First-principles data

r2SCAN+U predicts that CaFeMoSb2(PO4)6 (P1) (remark: the magnetic order is undecided) has a maximum local magnetic moment of 4.06 μ_B, a magnetisation μ_0M of 0.00 T and an energy of the lowest non-ferromagnetic order relative to the ferromagnetic state of -1 meV per magnetic atom.

r2SCAN+U predicts that Ba4FeNbO8 (P21/c) (remark: the magnetic order is undecided) has a maximum local magnetic moment of 3.69 μ_B, a magnetisation μ_0M of 0.12 T and an energy of the lowest non-ferromagnetic order relative to the ferromagnetic state of 0.0 meV per magnetic atom.

DFT-r2SCAN gives Ca2SnIrO6 (P21/c) a maximum local magnetic moment of 0.45 μ_B, a magnetisation μ_0M of 0.00 T and an energy of the lowest non-ferromagnetic order relative to the ferromagnetic state of -8 meV per magnetic atom.

r2SCAN+rVV10 gives TiNb3Te3I5 (Cm) a maximum local magnetic moment of 1.13 μ_B and a magnetisation μ_0M of 0.00 T.

DFT-r2SCAN gives LaNiMn2N3 (Immm) (remark: the magnetic order is undecided) a maximum local magnetic moment of 2.89 μ_B, a magnetisation μ_0M of 0.00 T, an unsigned degree of spin polarisation at E_F of 0.00 % and an energy of the lowest non-ferromagnetic order relative to the ferromagnetic state of -115 meV per magnetic atom.

r2SCAN+U predicts that BaVSi3O9 (Cc) (remark: the magnetic order is undecided) has a maximum local magnetic moment of 0.80 μ_B, a magnetisation μ_0M of 0.06 T and an energy of the lowest non-ferromagnetic order relative to the ferromagnetic state of 0.1 meV per magnetic atom.

DFT-HSE06 predicts that KLaReTcO6 (P-6m2) has a maximum local magnetic moment of 1.23 μ_B, a magnetisation μ_0M of 0.00 T and an energy of the lowest non-ferromagnetic order relative to the ferromagnetic state of -261 meV per magnetic atom.

DFT-r2SCAN predicts that Mn2Fe3Al3 (Cm) has a maximum local magnetic moment of 3.37 μ_B, a magnetisation μ_0M of 0.00 T, an unsigned degree of spin polarisation at E_F of 0.00 % and an energy of the lowest non-ferromagnetic order relative to the ferromagnetic state of -45 meV per magnetic atom.

DFT-r2SCAN predicts that Y5Co5Ga (Cmcm) has a maximum local magnetic moment of 1.45 μ_B, a magnetisation μ_0M of 0.00 T, an unsigned degree of spin polarisation at E_F of 0.00 % and an energy of the lowest non-ferromagnetic order relative to the ferromagnetic state of -7 meV per magnetic atom.

r2SCAN+rVV10 gives Sc3TiMnP5 (P63/mmc) (remark: the magnetic order is undecided) a maximum local magnetic moment of 3.32 μ_B, a magnetisation μ_0M of 0.00 T, an unsigned degree of spin polarisation at E_F of 0.00 % and an energy of the lowest non-ferromagnetic order relative to the ferromagnetic state of 0.0 meV per magnetic atom.

r2SCAN+rVV10 predicts that ZnNiTe3O8 (C2) has a maximum local magnetic moment of 1.64 μ_B, a magnetisation μ_0M of 0.00 T and an energy of the lowest non-ferromagnetic order relative to the ferromagnetic state of -10 meV per magnetic atom.

DFT-r2SCAN gives NbMnB2 (Pnma) a maximum local magnetic moment of 1.64 μ_B, a magnetisation μ_0M of 0.00 T, an unsigned degree of spin polarisation at E_F of 0.00 % and an energy of the lowest non-ferromagnetic order relative to the ferromagnetic state of -39 meV per magnetic atom.

DFT-r2SCAN gives Sc2Fe (P-1) (remark: the magnetic order is undecided) a maximum local magnetic moment of 2.31 μ_B, a magnetisation μ_0M of 0.00 T, an unsigned degree of spin polarisation at E_F of 0.00 % and an energy of the lowest non-ferromagnetic order relative to the ferromagnetic state of -4 meV per magnetic atom.

DFT-r2SCAN predicts that SrLa2CuO5 (C2/m) has a maximum local magnetic moment of 0.54 μ_B, a magnetisation μ_0M of 0.00 T and an energy of the lowest non-ferromagnetic order relative to the ferromagnetic state of -168 meV per magnetic atom.

r2SCAN+U predicts that Ni3MnFeGaO8 (R3m) has a maximum local magnetic moment of 3.66 μ_B, a magnetisation μ_0M of 0.33 T and an energy of the lowest non-ferromagnetic order relative to the ferromagnetic state of -89 meV per magnetic atom.

DFT-r2SCAN predicts that V17S32 (P1) has a maximum local magnetic moment of 1.74 μ_B and an energy of the lowest non-ferromagnetic order relative to the ferromagnetic state of 6 meV per magnetic atom.

DFT-r2SCAN gives Ti2CrPd (P4/mmm) a maximum local magnetic moment of 1.22 μ_B, a magnetisation μ_0M of 0.06 T, an unsigned degree of spin polarisation at E_F of 46 % and an energy of the lowest non-ferromagnetic order relative to the ferromagnetic state of 9 meV per magnetic atom.

r2SCAN+U predicts that MnNbCl6 (P-31c) (remark: the magnetic order is undecided) has a maximum local magnetic moment of 4.50 μ_B, a magnetisation μ_0M of 0.32 T and an energy of the lowest non-ferromagnetic order relative to the ferromagnetic state of 1 meV per magnetic atom.

r2SCAN+rVV10 gives TiV2S7 (P21/m) (remark: the magnetic order is undecided) a maximum local magnetic moment of 1.28 μ_B, a magnetisation μ_0M of 0.00 T, an unsigned degree of spin polarisation at E_F of 0.00 % and an energy of the lowest non-ferromagnetic order relative to the ferromagnetic state of 0.0 meV per magnetic atom.

DFT-HSE06 gives Mg3MnO4 (R-3m) a maximum local magnetic moment of 4.22 μ_B, a magnetisation μ_0M of 0.00 T and an energy of the lowest non-ferromagnetic order relative to the ferromagnetic state of -65 meV per magnetic atom.

r2SCAN+U+rVV10 predicts that ilmenite-type NaMnCl3 (remark: the magnetic order is undecided) has a maximum local magnetic moment of 4.49 μ_B, a magnetisation μ_0M of 0.00 T and an energy of the lowest non-ferromagnetic order relative to the ferromagnetic state of 0.0 meV per magnetic atom.

DFT-r2SCAN gives VMn2C (Pnma) a maximum local magnetic moment of 2.09 μ_B, a magnetisation μ_0M of 0.00 T and an unsigned degree of spin polarisation at E_F of 0.00 %.

r2SCAN+U predicts that NaMn2O4 (Pnma) has a maximum local magnetic moment of 3.31 μ_B and an energy of the lowest non-ferromagnetic order relative to the ferromagnetic state of 2 meV per magnetic atom.

r2SCAN+U predicts that Lu2CrTaO7 (P4122) (remark: the magnetic order is undecided) has a maximum local magnetic moment of 2.43 μ_B, a magnetisation μ_0M of 0.27 T and an energy of the lowest non-ferromagnetic order relative to the ferromagnetic state of -1 meV per magnetic atom.